1. HfAuZn₂ (P4/mmm, No. 123): r²SCAN volume 17 Å³ per atom